Task: estimate the r2SCAN+rVV10 result for an α-AlAsO4(0001)/trigonal ZrS2(0001) junction.
Answer: work of separation (WoS) 0.319 J/m², minimum distance across the interface d_min 2.44 Å and interface dipole 0.646 eV

Q: What does r2SCAN+rVV10 give for Fm-3m NaI(110) on P42/mnm TiO2(110), fit 2?
A: The work of separation (WoS) is 0.694 J/m², the minimum distance across the interface d_min is 2.20 Å and the interface dipole is -0.730 eV.

Task: estimate the r2SCAN+rVV10 result for a two-layer TaPtTe5 slab (remark: this method failed a lab check: work of separation).
Answer: reversible work of separation per unit interface area 0.317 J/m²

Task: estimate the r2SCAN+rVV10 result for a chalcopyrite-type CuPN2(101)/skutterudite IrAs3(100) junction.
Answer: work of separation (WoS) 1.80 J/m², minimum distance across the interface d_min 2.32 Å and interface dipole -0.51 eV

Q: What does r2SCAN+rVV10 give for AgMg(110) on top of 4H-type SiC(10−10) (remark: this method failed its lab check)?
A: The interfacial cleavage energy is 2.31 J/m², the adhesion energy W_ad (capped at twice the metal's surface energy) is 2.18 J/m² and the contact angle is 0 degrees.

Q: What does r2SCAN+rVV10 give for Pd(001) on top of Sr2TiO4(001) (remark: this method failed a lab check: a work of adhesion's change between two substrates)?
A: The interfacial cleavage energy is 1.24 J/m², the adhesion energy W_ad (capped at twice the metal's surface energy) is 1.24 J/m² and the contact angle is 114 degrees.

Task: estimate the r2SCAN+rVV10 result for a cubic Ir(111)/trirutile MgSb2O6(101) junction (remark: this method failed a lab check: work of separation).
Answer: work of separation (WoS) 1.20 J/m²

Q: What does r2SCAN+rVV10 give for a cubic KMgF3(100)/tetragonal BiOCl(001) junction?
A: The work of separation (WoS) is 0.409 J/m², the minimum distance across the interface d_min is 2.69 Å and the interface dipole is 0.530 eV.

Task: estimate the r2SCAN+rVV10 result for an orthorhombic BaTiO3(100)/cubic InP(100) junction, coincidence cell 2.
Answer: work of separation (WoS) 1.26 J/m², minimum distance across the interface d_min 2.10 Å and interface dipole 0.196 eV

Q: What does r2SCAN+rVV10 give for P4/nmm Ta2Se(001) on Pmn21 AgCd2GaS4(100) (remark: this method failed a lab check: work of separation)?
A: The work of separation (WoS) is 0.33 J/m².

Task: estimate the r2SCAN+rVV10 result for a tetragonal Zr9S2(001)/tetragonal SnO2(100) junction (remark: this method failed a lab check: work of separation).
Answer: work of separation (WoS) 4.73 J/m²

Task: estimate the r2SCAN+rVV10 result for a hexagonal Sr(0001)/orthorhombic Cu2SnTe3(101) junction.
Answer: work of separation (WoS) 1.38 J/m², minimum distance across the interface d_min 3.08 Å and contact potential difference Φ(Sr) − Φ(Cu2SnTe3) -1.64 eV

Task: estimate the r2SCAN+rVV10 result for an anti-ThCr2Si2-type Gd2BiO2(001)/cubic CaS(100) junction (remark: this method failed a lab check: work of separation).
Answer: work of separation (WoS) 0.904 J/m²

Task: estimate the r2SCAN+rVV10 result for a rock-salt InTe(111)/B2 YAg(111) junction.
Answer: work of separation (WoS) 2.57 J/m², minimum distance across the interface d_min 2.99 Å and contact potential difference Φ(InTe) − Φ(YAg) 2.40 eV

Task: estimate the r2SCAN+rVV10 result for Li(110) on top of PtCoO2(11−20) (remark: this method failed its lab check).
Answer: interfacial cleavage energy 2.87 J/m², adhesion energy W_ad (capped at twice the metal's surface energy) 1.10 J/m² and contact angle 0 degrees

Q: What does r2SCAN+rVV10 give for a NaTl-type LiGa(100)/fcc Au(100) junction, coincidence cell 3?
A: The work of separation (WoS) is 2.27 J/m², the minimum distance across the interface d_min is 2.47 Å and the contact potential difference Φ(LiGa) − Φ(Au) is -1.36 eV.